AgSF6 (Fm-3m) | HSE06 | unit-cell volume: 579.1 Å³ | number of atoms in the cell: 32 | volume per atom: 18.10 Å³
LaGa2AlSb4 (C2/m) | MACE-MPA-0 (machine-learned potential) | cell volume (16 atoms): 423.1 Å³
SnSiO4 (F-43m) | SevenNet-l3i5 (machine-learned potential) | conventional cell volume: 546.3 Å³ | number of formula units Z: 4
TaRu2In (P4/mmm) | MACE-MPA-0 (machine-learned potential) | unit cell volume (4 atoms): 65.64 Å³